First-principles data

r2SCAN+rVV10 predicts that In2Rb4S5 [P-1] has an occupied S 3p band center relative to the valence band maximum of -1.25 eV.

r2SCAN+rVV10 predicts that TlZnInSe3 [P21/m] has an occupied In 5s band center relative to the valence band maximum of -5.71 eV, an occupation n_5p per In atom of 1.6, an occupation n_4p per Se atom of 4.7 and an occupied Se 4p band center relative to the valence band maximum of -2.27 eV.

r²SCAN gives Ga5CuSe8 [P-42m] an occupied Se 4p band center relative to the valence band maximum of -3.37 eV.

r2SCAN+rVV10 gives RhInBr6 [C2] an occupied Br 4p band center relative to the valence band maximum of -2.29 eV.

r²SCAN gives Al2CTe [I-42d] an occupied Te 5p band center relative to the valence band maximum of -2.62 eV.